Simulation summary

According to r²SCAN+rVV10, Ba(OH)I·4H2O (P-1, triclinic) has a unit cell volume (Z = 2) of 381.8 Å³.
At the DFT-r2SCAN level, CeCuIn (P-62m) shows a cell volume V (9 atoms) of 204.1 Å³.